Task: estimate the DFT-PBEsol result for B11 ZrAg.
Answer: formation energy -0.2 eV per atom

Task: estimate the DFT-r2SCAN result for BaSn4O2(BO3)2 (C2/c, monoclinic).
Answer: formation energy -2.0 eV per atom

Task: estimate the r2SCAN+rVV10 result for KMn2SbSe (I4mm, tetragonal).
Answer: formation energy -0.7 eV per atom

Q: What does DFT-r2SCAN give for YbRuH3 (Pm-3m, cubic)?
A: The formation energy is -0.5 eV per atom.

Q: What does DFT-PBE give for orthorhombic BaBr2 (Pnma, orthorhombic)?
A: The formation energy is -2.2 eV per atom.
Experimentally, it has a formation enthalpy of -755 kJ/mol (298 K).

Q: What does r2SCAN+rVV10 give for SrBiO2Cl (P21/m)?
A: The formation energy is -2.3 eV per atom.

Q: What does r2SCAN+U give for Sr2TiReO6 (P4/m)?
A: The formation energy is -2.9 eV per atom.

Task: estimate the DFT-r2SCAN result for lonsdaleite Ge.
Answer: formation energy 0.0 eV per atom

Q: What does r2SCAN+rVV10 give for Nd2SbTe3 (P42/nmc, tetragonal)?
A: The formation energy is -1.5 eV per atom.

Task: estimate the DFT-PBEsol result for Hf2AlNbN4 (I-4m2).
Answer: formation energy -1.5 eV per atom

Task: estimate the DFT-r2SCAN result for ZrBe5 (P6/mmm, hexagonal).
Answer: formation energy -0.3 eV per atom

Q: What does r2SCAN+rVV10 give for MnFe2S4 (I-42m, tetragonal)?
A: The formation energy is -0.6 eV per atom.

Q: What does DFT-r2SCAN give for Pb2Sb2O7 (Fd-3m)?
A: The formation energy is -1.4 eV per atom.

Task: estimate the r2SCAN+rVV10 result for YSeI (Pmmn, orthorhombic).
Answer: formation energy -1.9 eV per atom

Q: What does DFT-r2SCAN give for Ta3GaC2 (P63/mmc, hexagonal)?
A: The formation energy is -0.6 eV per atom.

Q: What does vdW-DF3-opt2 give for Na2AgAlP2 (Ibam, orthorhombic)?
A: The formation energy is -0.5 eV per atom.

Task: estimate the DFT-PBE result for BaLu3O4N (Cmc21, orthorhombic).
Answer: formation energy -2.9 eV per atom

Task: estimate the DFT-r2SCAN result for SrAl2Se4 (I422, tetragonal).
Answer: formation energy -1.5 eV per atom

Task: estimate the rev-vdW-DF2 result for Cs2KGaAs2 (Ibam).
Answer: formation energy -0.5 eV per atom

Task: estimate the TPSS result for Y3BiO4Se2 (Amm2) (remark: doubtful: it includes the strain energy of another functional's geometry).
Answer: formation energy -2.7 eV per atom

Task: estimate the DFT-r2SCAN result for MgZrGa2 (P4/mmm).
Answer: formation energy -0.5 eV per atom

Q: What does PET-OMat-S (machine-learned potential) give for AgAl3 (P-6m2, hexagonal)?
A: The formation energy is 0.0 eV per atom.

Q: What does r2SCAN+rVV10 give for La3Si3H2 (Cmcm)?
A: The formation energy is -0.8 eV per atom.

Task: estimate the r2SCAN+rVV10 result for SrCuSbOSe2 (P21/m).
Answer: formation energy -1.3 eV per atom

Q: What does DFT-PBE give for TiInN2 (P4/mmm, tetragonal) (superlattice with 1/1 periodicity)?
A: The formation energy is -0.4 eV per atom.

Q: What does PBE+D3(BJ) give for InAlNSb (R3m, rhombohedral)?
A: The formation energy is 0.0 eV per atom.

Q: What does r2SCAN+rVV10 give for RbKBe2V2O8 (P-3m1)?
A: The formation energy is -2.7 eV per atom.

Task: estimate the DFT-r2SCAN result for ThAsF (P4/nmm, tetragonal).
Answer: formation energy -2.7 eV per atom

Q: What does DFT-r2SCAN give for Li2ZnO2 (F-43m, cubic)?
A: The formation energy is -1.8 eV per atom.

Q: What does DFT-PBE give for ordered W0.75Mo0.25Si2 (C2/m, monoclinic)?
A: The formation energy is -0.3 eV per atom.

Task: estimate the r2SCAN+rVV10 result for Na2AuBi (Cmme, orthorhombic).
Answer: formation energy -0.4 eV per atom

Task: estimate the DFT-PBEsol result for ZrVC2 (P4/mmm, tetragonal).
Answer: formation energy -0.5 eV per atom